Calculated properties

Crystal	Symmetry	Functional	net magnetization [μ_B/atom]
CuPbF₅	C2/c	r2SCAN	0.00
Al₃Ni₂Ru₄Ti₃	P-3m1	r2SCAN	0.09